DFT results

When Mg3H4Se5 (P-3m1, No. 164) is calculated with PET-OMat-S+D3(BJ) (machine-learned potential), the unit cell volume (Z = 1) is 215.2 Å³ and the volume per atom is 17.94 Å³. When CoNiSi4 (cobalt nickel silicide) (P4/mmm, No. 123) is calculated with SevenNet-l3i5 (machine-learned potential), the volume of the conventional unit cell (Z = 1) is 77.81 Å³. We ran PBE on BaNi2P2 (barium nickel phosphide) (I4/mmm, No. 139) and found that its unit cell volume (Z = 2) is 187.1 Å³. When NiSe (nickel selenide) (R3m, No. 160) is calculated with SevenNet-0 (machine-learned potential), the volume of the conventional unit cell (hexagonal axes) is 288.5 Å³ and the number of atoms in the cell is 18. When bct Sn (I4/mmm, No. 139) is calculated with PBE+D3(BJ), the cell volume is 52.95 Å³, the number of atoms in the cell is 2 and the volume per atom is 26.48 Å³. When the Nb-Ru-Co compound NbRuCo2 (P4/mmm, No. 123) is calculated with HSE06, the unit cell volume is 49.89 Å³ and the number of formula units Z is 1. When BiGaO3 (bismuth gallium oxide) (R-3c, No. 167) is calculated with SevenNet-l3i5 (machine-learned potential), the volume of the conventional unit cell (hexagonal axes, 30 atoms) is 360.5 Å³. When ordered K0.75Li0.25Ge (Pnma, No. 62) is calculated with r²SCAN, the volume of the unit cell (32 atoms) is 940.5 Å³. We ran r²SCAN on HoRu2Ge2 (holmium ruthenium germanide) (I4/mmm, No. 139) and found that its volume of the conventional unit cell (Z = 2) is 174.7 Å³. When Ru2PS (Pmm2, No. 25) is calculated with LDA, the conventional cell volume (Z = 1) is 55.60 Å³. When Dy3Mn2Co9B4 (P6/mmm) is calculated with PBE, the cell volume V is 215.8 Å³, the number of atoms in the cell is 18 and the volume per atom is 11.99 Å³. We ran PBE on HfTiNbN3 (I4mm) and found that its cell volume V (Z = 2) is 131.1 Å³. We ran r²SCAN on the La-Au-In-Ga compound LaAuInGa2 (Imm2, No. 44) and found that its unit-cell volume is 221.4 Å³ and its number of formula units Z is 2. When GaAl3InPAs4 (Cm, No. 8) is calculated with PET-OMAD-S (machine-learned potential), the unit cell volume is 465.7 Å³ and the number of formula units Z is 2. When the K-In compound K2In (P6/mmm, No. 191) is calculated with r²SCAN, the unit cell volume is 119.0 Å³ and the number of atoms in the cell is 3. When GaB3P2Sb2 (R3m) is calculated with SevenNet-l3i5 (machine-learned potential), the unit cell volume (hexagonal axes, 24 atoms) is 402.8 Å³.